Formula, Symmetry, System, Theory, Remark, Result
YRh2(111)/Nb2Se(100) interface, -, -, r2SCAN+rVV10, -, W_sep 2.36 J m-2; smallest cross-interface atomic separation 2.39 Å; ΔΦ (YRh2 relative to Nb2Se) -0.64 eV
ZrTeS4, C2/m, -, r2SCAN+rVV10, -, electron band mass 0.46 m₀
InGeO3, P-31m, at 300 kelvin, r2SCAN meta-GGA, -, lattice thermal conductivity (kL) 21 W m-1 K-1; κ_lat without phonon-isotope scattering 21 W m-1 K-1; phonon thermal conductivity κph in grains of size 100 nm 7.9 W m-1 K-1; lattice heat diffusivity 9.5 mm²/s; CV per unit volume 2.18 MJ/(m³ K); heat-capacity-weighted relative anharmonic linewidth (% of phonon frequency) 1.2
hexagonal zinc sulfide, -, "F_S, growth conditions most conducive to defect formation", r2SCAN with HSE06 band edges, further charges may be stable, defect formation energy with EF halfway between the VBM and CBM 1.05 eV